Calculations on trigonal Gd2SnAt2 [P-3m1, trigonal] with r²SCAN+rVV10 yield a cell volume V of 187.2 Å³ and a number of atoms in the cell of 5.

Calculations on KCaH3 [Pnma] with r²SCAN+rVV10 yield a cell volume V (20 atoms) of 345.8 Å³.

Calculations on cubic Hf12Zr3CrC16 [Im-3m, cubic] with r2SCAN yield a cell volume V of 795.5 Å³ and a number of atoms in the cell of 64.

With r2SCAN, we obtain for triclinic Y5RuGa [P-1, triclinic] a cell volume V of 383.2 Å³ and a number of atoms in the cell of 14.

Calculations on tetragonal lithium scandium oxide [I4_1/amd, tetragonal] with PBEsol yield a cell volume V of 160.7 Å³ and a number of atoms in the cell of 16.

Calculations on orthorhombic ZrSc5AlAs2 [Amm2, orthorhombic] with PBEsol yield a cell volume V of 363.7 Å³ and a number of formula units Z of 2.

With PBE, we obtain for rhombohedral Sc8AlInN10 [R-3m, rhombohedral] a cell volume V (hexagonal axes, 60 atoms) of 683.7 Å³.

With PET-MAD-S 1.6 (machine-learned potential), we obtain for monoclinic InAl2N3 [Cm, monoclinic] a cell volume V (24 atoms) of 287.3 Å³.

With PBEsol, we obtain for MgZnP2C2 [Pmm2] a cell volume V (6 atoms) of 98.36 Å³.

With PBEsol, we obtain for orthorhombic GeSiO4 [C222_1, orthorhombic] a cell volume V of 350.0 Å³ and a number of formula units Z of 4.

Calculations on tetragonal Ca3Cu2O4Cl2 [I4/mmm, tetragonal] with r²SCAN+rVV10 yield a cell volume V (22 atoms) of 310.6 Å³ and a volume per atom of 14.12 Å³.

With r2SCAN, we obtain for monoclinic Ca4CoO5 [P2_1/m, monoclinic] a cell volume V of 262.2 Å³ and a number of atoms in the cell of 20.

Calculations on tetragonal potassium tetrafluorocobaltate(II) [I4/mmm, tetragonal] with r²SCAN+U yield a cell volume V (Z = 2) of 253.0 Å³ and a volume per atom of 18.07 Å³.

With r2SCAN, we obtain for Al2InGaN4 [Cm] a cell volume V of 380.0 Å³ and a number of formula units Z of 4.

With r2SCAN, we obtain for cubic TiTaWIr [F-43m, cubic] a cell volume V (Z = 4) of 252.5 Å³.

With PBEsol, we obtain for Sr3Al2In4 [C2/m] (remark: doubtful) a cell volume V (18 atoms) of 504.1 Å³.

With HISS, we obtain for Mn4Pt2CuAg [C222] (remark: not the ground state) a cell volume V of 253.3 Å³, a number of formula units Z of 2 and a volume per atom of 15.83 Å³.

With r2SCAN, we obtain for orthorhombic Ba2Zn3Ge [Fmmm, orthorhombic] a cell volume V of 1346 Å³, a number of atoms in the cell of 48 and a volume per atom of 28.04 Å³.

Calculations on Heusler LiAg2Sn with SCAN yield a cell volume V of 285.7 Å³ and a number of atoms in the cell of 16.

With rVV10, we obtain for GeCl2 [Pnma] (remark: doubtful: it relaxed to a cell whose proportions differ from the given one's by over 8%) a cell volume V of 351.1 Å³, a number of formula units Z of 4 and a volume per atom of 29.26 Å³.

With PBE, we obtain for cubic lanthanum disilicide [P4_332, cubic] a cell volume V of 267.1 Å³ and a number of formula units Z of 4.

Calculations on orthorhombic Li5OBr3 [Immm, orthorhombic] with r2SCAN yield a cell volume V of 297.7 Å³ and a number of formula units Z of 2.

Calculations on Cr3MnGa2 [P4mm] with r2SCAN yield a cell volume V (6 atoms) of 84.00 Å³.

Calculations on tetragonal Pb2ZnSnTe4 [P4/mmm, tetragonal] with r2SCAN yield a cell volume V (Z = 1) of 254.2 Å³.

With PBE, we obtain for tetragonal Cd2PbO4 [I4/mmm, tetragonal] a cell volume V (Z = 2) of 213.5 Å³.

Calculations on tetragonal Ni2Ga2N [P4/mmm, tetragonal] with PBEsol yield a cell volume V (Z = 1) of 60.83 Å³ and a volume per atom of 12.17 Å³.

Calculations on monoclinic Ga3AlN3As [Pm, monoclinic] with HSE06 yield a cell volume V of 108.1 Å³ and a number of atoms in the cell of 8.

Calculations on tetragonal TiNiSi2 [P4/mmm, tetragonal] with r2SCAN yield a cell volume V of 50.19 Å³, a number of atoms in the cell of 4 and a volume per atom of 12.55 Å³.

Calculations on orthorhombic Sc3CoGaAl2SnGe [Ima2, orthorhombic] with PBEsol yield a cell volume V (Z = 4) of 627.8 Å³.

With MACE-MPA-0 (machine-learned potential), we obtain for C54-titanium disilicide a cell volume V (24 atoms) of 335.9 Å³ and a volume per atom of 14.00 Å³.

Calculations on MgZnO2 [P3m1] with PBEsol yield a cell volume V of 47.42 Å³, a number of formula units Z of 1 and a volume per atom of 11.86 Å³.

With rVV10, we obtain for triclinic MgBiSbF12 [P1, triclinic] a cell volume V of 205.3 Å³, a number of atoms in the cell of 15 and a volume per atom of 13.69 Å³.